DFT results

Crystal & Symmetry & Theory & Result \\
\hline
Ga6SeS5 & Cm & SevenNet-l3i5+D3(BJ) (machine-learned potential) & cell volume V (24 atoms) 529.2 Å³ \\
ZnMgS2 & P4/mmm & PBEsol & cell volume 66.35 Å³; number of formula units Z 1 \\